At the SevenNet-0 (machine-learned potential) level, ordered Hf$_{0.75}$Zr$_{0.25}$N in Imm2, no. 44 shows a cell volume V of 189.4 Å³ and a number of atoms in the cell of 16.

At the DFT (PBEsol) level, Ga$_{2}$ZnPtBa in I$\bar{4}$m2, no. 119 shows a unit-cell volume of 212.8 Å³ and a number of formula units Z of 2.

According to DFT (PBEsol), Si$_{6}$CSn$_{2}$Ge$_{3}$ in C2, no. 5 has a conventional cell volume (Z = 2) of 491.2 Å³.

According to PET-OMat-S+D3(BJ) (machine-learned potential), W4Se7Te in Cm has a unit cell volume of 494.8 Å³ and a number of formula units Z of 2.

At the MACE-MPA-0 (machine-learned potential) level, Sn$_{3}$MoS$_{8}$ in R$\bar{3}$m, no. 166 shows a cell volume V (hexagonal axes) of 839.4 Å³ and a number of formula units Z of 3.

According to BLYP, V2CrFe in Fm-3m has a conventional cell volume of 198.2 Å³ and a number of formula units Z of 4.

According to r2SCAN+rVV10, ordered Cs$_{1.5}$Na$_{0.5}$Pb$_{4}$O$_{9}$ in R$\bar{3}$m, no. 166 has a cell volume V (hexagonal axes) of 1856 Å³, a number of atoms in the cell of 90 and a volume per atom of 20.62 Å³.

According to hybrid DFT (HSE06), ZnMg$_{2}$Te$_{3}$O$_{12}$ in P2/c, no. 13 has a unit cell volume (Z = 2) of 398.2 Å³ and a volume per atom of 11.06 Å³.